Task: estimate the r2SCAN meta-GGA result for Pd8GaSn2 in Immm.
Answer: unit-cell volume 356.6 Å³ and number of formula units Z 2

Q: What does r2SCAN meta-GGA give for Pd7Se2 in P21/c?
A: The unit-cell volume (Z = 2) is 284.6 Å³.

Task: estimate the WC result for Pt3Cd2Cu in P-3m1.
Answer: unit-cell volume (6 atoms) 94.31 Å³

Task: estimate the HSE06 hybrid DFT result for Ta4SiC in P2/m.
Answer: unit-cell volume 95.09 Å³ and number of atoms in the cell 6

Q: What does MEAM (force field) give for Pt3Cu in Pmmm?
A: The unit-cell volume (Z = 1) is 57.63 Å³.

Task: estimate the r2SCAN meta-GGA result for ScAlO3 in R3c.
Answer: unit-cell volume (hexagonal axes) 292.7 Å³ and number of atoms in the cell 30

Q: What does r2SCAN meta-GGA give for Mg7Ga4 in P-6m2?
A: The unit-cell volume is 219.9 Å³ and the number of atoms in the cell is 11.

Q: What does r2SCAN meta-GGA give for OsO2F in Imma?
A: The unit-cell volume is 209.8 Å³ and the number of formula units Z is 4.